Simulation summary

crystal, space group, system, theory, remark, result, observed
antimony selenoiodide, F-43m, -, r2SCAN, -, calculated bandgap energy 1.5 eV, SbSeI (Pnma): band gap = 1.66 eV (indirect)
ScTiPt2, Fm-3m, -, r2SCAN, -, "photon-energy span of the hyperbolic band 0.00 eV; CIELAB chroma 39; perceptual lightness L* 76; CIELAB red–green component 13; b* 37; minimum principal-axis plasma energy ħω_p,min 5.84 eV", -
AgTlY2, Fm-3m, -, LDA, -, D(E) averaged from about 0.4 eV below to about 0.4 eV above E_F 0.835 states/eV per atom, -
zinc silicate, Fd-3m, -, RPBE, -, directionally averaged hole effective mass (harmonic mean) 1.186 m_0, -
H3Li2Rh, Immm, -, PBEsol, -, electron-phonon-coupling-weighted log-average phonon energy 58.8 meV; λ_L (clean limit) 38 nm; clean-limit coherence length 6927 nm; λ_ep⟨(ħω)²⟩ 2678 meV², -
TaBO4, P4/nbm, -, r2SCAN, -, total magnetic moment per atom 0.0 μB per atom, -
Hg2S6Ta3, Amm2, -, "r2SCAN+rVV10, for the best-conducting or the mean polarisation", -, lowest plasmon energy ħω_p (highest-conductivity or averaged polarization) 1.83 eV, -
BaIr, P4/mmm, -, r2SCAN, the magnetic order is undecided, total magnetic moment per atom 0.3 μB per atom, -
Cd2Hg2MgTe5, I-4m2, -, r2SCAN, without LO-TO splitting, ω_max(Γ) 264 1/cm, -
Zn2Al2O5, P63/mmc, at 8 GPa, HSE06, -, calculated minimum direct band gap 4.052 eV, -
Cs2I6Th, Fm-3m, element: Cs, "r2SCAN+rVV10, harmonic", -, "r2SCAN frequency of the lowest optical mode at Γ (negative values denote imaginary frequencies) -12 1/cm; max. phonon frequency at q = 0 (r2SCAN, without NAC) 153 1/cm; minimum r2SCAN phonon frequency at cell-doubling zone-boundary points (negative if imaginary) -10 1/cm; r2SCAN most negative phonon frequency (0 if no imaginary modes) -12 1/cm; maximum phonon energy ħω_max (r²SCAN) 170 1/cm", -
CTiW, P3m1, -, PBEsol, -, average volume per atom 12 Å³ per atom, -
CdCo4Lu, F-43m, "double counting: fixed, kelvin: 600", "PBEsol+DMFT at 600 K with a fixed double counting, paramagnetic", -, "DMFT bandgap E_g in the PM phase 0.0 eV; DMFT mass renormalization 2.2; linear specific-heat coefficient γ (DMFT, per f.u.) 83.7 mJ/(mol K²); largest long-lived local moment along one axis in paramagnetic DMFT 0.7 μ_B; largest unscreened (instantaneous) local moment along one axis within DMFT 1.55 μ_B", -
tungsten thiotetrachloride, P-1, -, a symmetry test for polarity (on r2SCAN+rVV10's structure), -, intrinsic coercive electric field E_c 0.0 MV/cm, -
β′-AgMg, -, "(110)-plane biaxial strain: +2.4%, cell clamped out of plane", PBE, -, D(E) averaged from about 0.2 eV below to about 0.2 eV above E_F 0.295 states/eV per atom; mean Fermi speed 12.56 10⁵ m/s; direction-averaged Drude plasma frequency 8.295 eV; ρ × λ (directional average) 9.481 10⁻¹⁶ Ω m²; mean in-plane stress (negative in compression) 3.218 GPa, -
AsSr, P-62m, -, PBEsol, doubtful, D(E) averaged from about 0.4 eV below to about 0.4 eV above E_F 0.081 states/eV per atom, -
Ge grown at 400 °C and doped with Al to 10^18.9 cm⁻³, -, -, r2SCAN, -, log₁₀(p/cm⁻³) 18.91; E_A − E_V 0.00709 eV; supersaturation (μ − μ_sat) -0.502 eV, -
trigonal Se, P3221, "+1.6% biaxial strain in the (10-10) plane, other dimensions held", HSE06, -, calculated bandgap energy 1.0 eV, unstrained Se (P3121): band gap = 1.8 eV (0 K)
TbCuS2, P21/c, -, r2SCAN, 4f moments left out, total magnetic moment per atom 0.0 μB per atom, -
F4LiO2Tc, P-421m, -, r2SCAN+rVV10, -, total magnetic moment per atom 0.0 μB per atom, -
NbSe2Br2, C2/m, -, r2SCAN+rVV10, -, calculated bandgap energy 1.1 eV, -
barium selenide, Fm-3m, fixed PbSe cell, r2SCAN, -, calculated minimum direct band gap 1.896 eV, "unstrained BaSe (phase not stated): smallest direct gap = 3.66 eV (2 K, at X)"
LaNaO6WZn, C2/m, -, r2SCAN, -, density 6.95 g/cm³; E_hull (compound itself excluded from the hull) 22 meV atom⁻¹; cohesive energy of the solid 5.75 eV atom⁻¹, -
γ-magnesium silver antimonide, -, P = 1.5 GPa, r2SCAN, -, D(E) averaged from about 0.2 eV below to about 0.2 eV above E_F 0.110 states/eV per atom, -
MgTl3, Pm-3m, -, r2SCAN, -, density 9.76 g/cm³; E_hull (compound itself excluded from the hull) 65 meV atom⁻¹; cohesive energy of the solid 1.94 eV atom⁻¹; D(E_F) 0.47 per eV per atom, -
ordered Ta0.75Nb0.25S2, P-3m1, "sheet, 1-layer-thick film", rVV10, -, cleavage energy 0.5 J m⁻², -
AlPdSr, Cmcm, -, r2SCAN, -, calculated bandgap energy 0.0 eV, -
In2N4ScY, P4mm, -, LDA, -, average volume per atom 12 Å³ per atom, -
2H-copper gallium oxide, -, -, PBEsol, -, electron effective mass m* 0.47 m_0, -
Cu2MnTe2, C2/c, -, r2SCAN+rVV10, -, heat of formation -0.2 eV atom⁻¹, -
AsCuLiO4, Imma, -, r2SCAN, -, total magnetic moment per atom 0.0 μB per atom, -
MgCdTe2, P3m1, -, PBEsol, -, average volume per atom 34 Å³ per atom, -